DFT results

PET-MAD-S 1.6 (machine-learned potential) run on La₅TiAl₂C₂ [I4/mmm] (remark: doubtful: the cell and its end members may not have kept one structure) finished: alloy formation enthalpy from the Pm3̄m parent compounds Ti₃AlC and La₃AlC = 110.2 meV per atom